DFT results

With r²SCAN, we obtain for GdMoO4F [P21/c] a single-crystal elastic constant C44 of 31.8 GPa, a single-crystal elastic constant C55 of 39.4 GPa, a single-crystal elastic constant C66 of 35.7 GPa, a single-crystal elastic constant C15 of -3.8 GPa, a single-crystal elastic constant C25 of 3.5 GPa and a single-crystal elastic constant C35 of -12.8 GPa.